Calculated properties

| Crystal | Symmetry | Method | Energy above the convex hull [meV per atom] | Atomization energy per atom [eV/atom] | Density of states at the Fermi level [per eV per atom] | Band value of the electronic specific heat coefficient [mJ/(mol K²)] | Calculated density [g/cm³] |
|---|---|---|---|---|---|---|---|
| KSiF6 | R-3m | r²SCAN | 69 | 4.26 | 0.61 | 11.52 | 2.83 |